Simulation summary

Ga₄Al₂Sb₅As in No. 156, start: r²SCAN, carriers: holes; G0W0@r2SCAN; m_h* (G0W0, lightest direction): 0.15 m_0; G₀W₀ quasiparticle hole mass in the direction of largest mass: 5.77 m_0; assured valence-band density of states effective mass in the G0W0 approximation: 0.29 m_0; hole Fermi-surface complexity factor from one-shot GW: 1.5; assured G₀W₀ valence-band complexity factor: 1.5